We ran r²SCAN+rVV10 on Ba₂S₃Zn in Pnma and found that its electron occupation of the 5p subshell per barium atom is 6.0, its Ba 5p-band center vs. VBM (occupied states) is -11.76 eV, its electron occupation of the 3d subshell per zinc atom is 10, its Zn 3d-band center vs. VBM (occupied states) is -6.01 eV, its electron occupation of the 3p subshell per sulfur atom is 5.4 and its S 3p-band center vs. VBM (occupied states) is -1.43 eV.
We ran r²SCAN+rVV10 on AsAu₃Sr₂ in Fmmm and found that its G is 24 GPa and its Young's modulus E is 64 GPa.
We ran r2SCAN on Y₃Zn₁₁ in Immm and found that its Re(ε) at 633 nm is -8.6 and its ε2 at 633 nm is 19.
We ran r2SCAN on Ag6GeO4(SO4) in I41/amd and found that its average Bader volume of Ag is 18.1 Å^3, its average Bader volume of Ge is 7.4 Å^3, its average Bader volume of S is 3.5 Å^3 and its average Bader volume of O is 12.9 Å^3.
We ran r²SCAN+rVV10 on PtS₂ in R3̄m and found that its Δa/a (%) per 1% ΔV/V is 0.03 and its percentage change in lattice constant c for a volume change of 1% is 0.94.
When the Si_Zr–Oᵢ pair in monoclinic O₂Zr in P2₁/c is calculated with HSE06 (remark: the host may rearrange around Si_Zr–O_i(+2)), the (+2/+1) thermodynamic transition level above the valence band edge is 1.03 eV and the (+2/+1) thermodynamic transition level below the conduction band edge is 4.18 eV.
When FeIrNb in Imma is calculated with r2SCAN, the saturation magnetisation μ_0M_s is 0.60 T and the spin polarisation at the Fermi level is -5 %.
We ran HSE06 on Mn₂O₇Sr₂Y in P2₁/m and found that its calculated electronic band gap is 0.0 eV.
When Al₂CsIr₅PtSc₆Te₂ in P4̄m2 is calculated with r2SCAN, the crystallographic density Dx is 8.60 g/cm^3, the energy above the lowest-energy combination of other phases is 49 meV atom⁻¹, the E_coh is 5.75 eV/atom and the electronic density of states at the Fermi level N(EF) is 0.14 per eV per atom.
Experimentally, V3Ir (Pm-3n) has a band gap of 0 eV (A15, a metal, no gap). When A15 V3Ir in Pm-3n is calculated with PBEsol, the calculated electronic band gap is 0.0 eV.
We ran r²SCAN+rVV10 on SSb₂Sn₂Te₄ in P3̄m1 and found that its B0 is 36 GPa.
We ran PBE0 on Hf on Si's site next to a vacancy of O in α-quartz SiO2 in P3221 and found that its (0/-1) thermodynamic transition level above the valence band edge is 7.47 eV.